DFT results

Calculations on CrMnO3 (space group R-3, rhombohedral) with DFT-PBE yield a unit cell volume (hexagonal axes, 30 atoms) of 297.6 Å³.
Calculations on Fe4Pt3Co (space group C2/m, monoclinic) with DFT-r2SCAN yield a unit cell volume of 214.0 Å³ and a number of atoms in the cell of 16.
Calculations on YScO3 (space group P3m1, trigonal) with SevenNet-0 (machine-learned potential) yield a unit cell volume of 63.48 Å³ and a number of atoms in the cell of 5.
Calculations on K2ZnZrS4 (space group F-43m, cubic) with SevenNet-0 (machine-learned potential) yield a unit cell volume of 1233 Å³, a number of atoms in the cell of 32 and a volume per atom of 38.52 Å³.